DFT results

GaSi on amorphous HfSiO4 / DFT-r2SCAN (remark: a learned potential made the glass) / Φm of the separated electrode: 4.323 eV / rigid work of separation: 0.768 J m-2
crystalline Nb₃Ru deposited on hafnium oxide, interfacial oxygen 2 nm⁻² / DFT-r2SCAN (remark: a learned potential made the glass) / Φm of the separated electrode: 4.699 eV / rigid work of separation: 3.198 J m-2
largely disordered barium deposited on alumina, interfacial oxygen 7 nm⁻² / DFT-r2SCAN (remark: a learned potential made the glass) / Φm of the separated electrode: 2.537 eV
crystalline magnesium deposited on alumina / DFT-r2SCAN (remark: a learned potential made the glass) / Φm of the separated electrode: 3.735 eV / rigid work of separation: 1.249 J m-2
Ta3Ru on amorphous Al2O3 / DFT-r2SCAN (remark: a learned potential made the glass) / Φm of the separated electrode: 3.97 eV / rigid work of separation: 3.03 J m-2
CoRh deposited on zirconia / DFT-r2SCAN (remark: a learned potential made the glass) / Φm of the separated electrode: 4.72 eV / rigid work of separation: 2.12 J m-2
crystalline titanium deposited on alumina, interfacial oxygen 4.5 nm⁻² / DFT-r2SCAN (remark: a learned potential made the glass) / Φm of the separated electrode: 4.009 eV / rigid work of separation: 2.919 J m-2
AgCd on amorphous ZrO2 / DFT-r2SCAN (remark: a learned potential made the glass) / Φm of the separated electrode: 3.97 eV / rigid work of separation: 0.583 J m-2
crystalline NbTc deposited on zirconia, interfacial oxygen 4.5 nm⁻² / DFT-r2SCAN (remark: a learned potential made the glass) / Φm of the separated electrode: 4.698 eV / rigid work of separation: 3.352 J m-2
crystalline NbZrN₂ deposited on zirconia, interfacial oxygen 4.5 nm⁻² / DFT-r2SCAN (remark: a learned potential made the glass) / Φm of the separated electrode: 5.770 eV
largely disordered SrZr deposited on zirconia, interfacial oxygen 4.5 nm⁻² / DFT-r2SCAN (remark: a learned potential made the glass) / Φm of the separated electrode: 2.981 eV
crystalline Re₃Ru deposited on alumina, interfacial oxygen 4.5 nm⁻² / DFT-r2SCAN (remark: a learned potential made the glass) / Φm of the separated electrode: 5.473 eV / rigid work of separation: 1.661 J m-2
largely disordered CaRu deposited on zirconia, interfacial oxygen 4.5 nm⁻² / DFT-r2SCAN (remark: a learned potential made the glass) / Φm of the separated electrode: 3.108 eV
largely disordered Tl₃Mo deposited on alumina, interfacial oxygen 4.5 nm⁻² / DFT-r2SCAN (remark: a learned potential made the glass) / Φm of the separated electrode: 3.946 eV
Ti₃Au deposited on hafnium silicate / DFT-r2SCAN (remark: a learned potential made the glass) / Φm of the separated electrode: 3.610 eV / rigid work of separation: 2.332 J m-2
LaZr on amorphous HfO2 / DFT-r2SCAN (remark: a learned potential made the glass) / Φm of the separated electrode: 2.772 eV / rigid work of separation: 2.949 J m-2
crystalline Hf₃WC₄ deposited on hafnium oxide, interfacial oxygen 4.5 nm⁻² / DFT-r2SCAN (remark: a learned potential made the glass) / Φm of the separated electrode: 4.976 eV
Mg₃Hf deposited on hafnium oxide / DFT-r2SCAN (remark: a learned potential made the glass) / Φm of the separated electrode: 3.450 eV
crystalline Ta₃Ni deposited on zirconia, interfacial oxygen 2 nm⁻² / DFT-r2SCAN (remark: a learned potential made the glass) / Φm of the separated electrode: 4.326 eV / rigid work of separation: 3.909 J m-2